First-principles data

At the HSE06 + SOC level, hole carriers in SnPbS3 (Pnma) shows a thermoelectric power (TEP) at 300 K with doping of 1e+18 per cubic centimetre of 520 μV/K, a thermoelectric power (TEP) at 300 K with doping of 1e+19 per cubic centimetre of 324 μV/K, a thermoelectric power (TEP) at 300 K with doping of 1e+20 per cubic centimetre of 140 μV/K and a thermoelectric power (TEP) at 300 K with doping of 1e+21 per cubic centimetre of 21 μV/K.
At the HSE level, Ga diffusing interstitially in aluminum nitride (1+ charge state) shows a migration barrier in the (0 0 1) plane of 0.33 eV.
According to DFT-LDA, Ti2ZnN (P63/mmc) has a shear modulus of 102 GPa and a Young's modulus of elasticity of 254 GPa.
According to r²SCAN, In4Au3Ca2Si2 (Cmmm) has a shear modulus of 26.5 GPa, a Young's modulus of elasticity of 71.1 GPa, a Poisson's ratio of 0.34, a volumetric mass density of 7.87 g/cm3, a B of 72.4 GPa and a universal anisotropy index A^U of 0.44.